Computed values

[r²SCAN] NaNbO3 [I-42d]: density = 3.84 g/cm³, cohesive energy = 5.83 eV/atom; vs experimental value: NaNbO3 (perovskite type): density 4.556 g/cm³ (X-ray cell volume)
[r²SCAN] tetragonal ordered Mg0.5Zn0.5S [I-42d, No. 122]: density = 3.03 g/cm³, energy above competing phases = 26 meV/atom, cohesive energy = 3.58 eV/atom
[r²SCAN] monoclinic Ti2CO [C2/m, No. 12]: density = 5.15 g/cm³, energy above competing phases = 21 meV/atom, cohesive energy = 6.89 eV/atom, states at Fermi level = 0.34 per eV per atom
[r²SCAN] KLiSi2 [I-42d]: density = 1.36 g/cm³, energy above competing phases = 73 meV/atom, cohesive energy = 3.06 eV/atom
[r²SCAN] monoclinic barium metaphosphate (BaP2O6) [C2, No. 5]: density = 3.58 g/cm³, energy above competing phases = 53 meV/atom, cohesive energy = 5.56 eV/atom; vs experimental value: BaP2O6 (amorphous): density 3.66 g/cm³ (melt-quenched glass)
[r2SCAN+rVV10] cubic BaCuO3 [Pm-3m, No. 221]: density = 6.78 g/cm³, cohesive energy = 4.51 eV/atom, states at Fermi level = 0.671 per eV per atom
[r2SCAN+rVV10] monoclinic Ag3Au2InSe4 [P21, No. 4]: density = 8.17 g/cm³, cohesive energy = 3.25 eV/atom
[GGA-PBE] trigonal bismuth iodide (BiI3) [P-3m1, No. 164]: density = 5.53 g/cm³, energy above competing phases = 291 meV/atom, cohesive energy = 1.81 eV/atom; vs experimental value: BiI3 (R-3): density 5.64 g/cm³ (293 K), cohesive energy 1.62 eV per atom (heats of formation)
[r2SCAN+rVV10] Tl2Hg3S4 [Ibam], no spin: density = 8.16 g/cm³, cohesive energy = 2.42 eV/atom
[r²SCAN] orthorhombic AsSeS [Fdd2, No. 43]: density = 3.73 g/cm³, energy above competing phases = 42 meV/atom, cohesive energy = 2.87 eV/atom
[r²SCAN] scheelite SrWO4 [I41/a]: density = 6.33 g/cm³, energy above competing phases = -118 meV/atom, cohesive energy = 6.39 eV/atom; vs experimental value: density 6.35 g/cm³ (scheelite, calculated from X-ray cell)
[r2SCAN+rVV10] rhombohedral CsKSn2O3 [R32, No. 155]: density = 4.60 g/cm³, cohesive energy = 4.07 eV/atom
[r²SCAN] trigonal GdAl2Si2C4 [P-3m1, No. 164]: density = 5.01 g/cm³, energy above competing phases = 149 meV/atom, cohesive energy = 5.89 eV/atom, states at Fermi level = 0.10 per eV per atom
[GGA-PBE] orthorhombic Mg2OTe [Pna21, No. 33]: density = 3.94 g/cm³, energy above competing phases = 126 meV/atom, cohesive energy = 3.79 eV/atom
[r²SCAN] CsCdScSe3 [Cmcm]: density = 4.86 g/cm³, energy above competing phases = 39 meV/atom, cohesive energy = 3.70 eV/atom
[GGA-PBE] trigonal Ta5C2S4 [P3m1, No. 156]: density = 8.94 g/cm³, energy above competing phases = 38 meV/atom, cohesive energy = 7.10 eV/atom, states at Fermi level = 0.44 per eV per atom